Calculated properties

Within r²SCAN+rVV10, ruthenium dioxide (110)/antimony telluride (0001) (remark: this method failed a lab check: work of separation) is found to have a W_sep of 0.47 J/m^2.
Within r²SCAN+rVV10, a film of cadmium(0001) on CrB-type niobium monoboride (010) is found to have a W_sep of 2.86 J/m^2, a work of adhesion (lesser of the work of separation and twice the metal surface energy) of 0.92 J/m^2, a Young contact angle θY of 0 deg and an equilibrium interfacial distance d0 of 2.54 Å.